formula; space group; functional; result
Mg2VO4; Cm, no. 8; DFT-r2SCAN; "volume of the unit cell 437.6 Å³; number of formula units Z 6; volume per atom 10.42 Å³"
rock-salt HfN; -; WC; volume of the conventional unit cell (Z = 4) 91.90 Å³
SrTl; Pm-3m; r2SCAN+rVV10; unit cell volume (2 atoms) 65.56 Å³
InGa3Al2Sb6; P3m1, no. 156; SevenNet-0 (machine-learned potential); unit cell volume (Z = 1) 374.4 Å³
Ni2C; P-3m1, no. 164; DFT-r2SCAN; "unit cell volume 357.5 Å³; number of atoms in the cell 36"
Ba3MnNb2O9; P-3m1, no. 164; DFT-r2SCAN; "unit cell volume 210.3 Å³; number of atoms in the cell 15; volume per atom 14.02 Å³"
Li2In2GeSe6; Cc, no. 9; r2SCAN+D3; "unit cell volume (44 atoms) 1130 Å³; volume per atom 25.68 Å³"
CuHgO2; C2/m, no. 12; r2SCAN+rVV10; unit cell volume (Z = 2) 107.5 Å³
Rb4NbO4; C2/m; MACE-MPA-0 (machine-learned potential); "unit cell volume (Z = 2) 426.8 Å³; volume per atom 23.71 Å³"
Pd2CuH3; R3m; DFT-r2SCAN; "cell volume (hexagonal axes) 159.5 Å³; number of formula units Z 3"
Ca5Cu2Cd; I4/mcm, no. 140; DFT-PBE; volume of the unit cell (Z = 4) 927.7 Å³
Fe3W; Pm-3m, no. 221; DFT-PBEsol; unit cell volume (Z = 1) 45.50 Å³
Mg2Ga2Al3; C2/m, no. 12; PET-MAD-S 1.6 (machine-learned potential); volume of the conventional unit cell (Z = 2) 255.9 Å³
ZrSn2GeSi2N8; Pm, no. 6; DFT-PBEsol; "conventional cell volume 189.6 Å³; number of formula units Z 1"
enargite-type Cu3PSe4; -; DFT-r2SCAN; conventional cell volume (Z = 2) 326.4 Å³
Ba2V2O5; P4/mmm, no. 123; DFT-PBEsol; "conventional cell volume 119.6 Å³; number of atoms in the cell 9"
β-NiH; -; revPBE; "volume of the unit cell 52.40 Å³; number of formula units Z 4"
ZnSiSb2; I-42d; r2SCAN+rVV10; "volume of the conventional unit cell 433.8 Å³; number of formula units Z 4"
Mg7Zn; Im-3m, no. 229; DFT-r2SCAN; "unit cell volume 337.6 Å³; number of formula units Z 2"
Co3PtSi4; R3, no. 146; GFN1-xTB (tight binding); unit cell volume (hexagonal axes, 24 atoms) 301.8 Å³
Mg2CdPd3Zn2; Immm, no. 71; DFT-r2SCAN; "cell volume (Z = 2) 250.0 Å³; volume per atom 15.62 Å³"
alpha-CF4; C2/c; PET-OMAD-S+D3(BJ) (machine-learned potential); "unit cell volume 296.2 Å³; number of formula units Z 4"
FeVO2F4; P31, no. 144; PBE+U; "unit cell volume 325.4 Å³; number of atoms in the cell 24; volume per atom 13.56 Å³"
CeCuGeH; P-3m1; SevenNet-l3i5+D3(BJ) (machine-learned potential); "cell volume 123.0 Å³; number of formula units Z 2; volume per atom 15.37 Å³"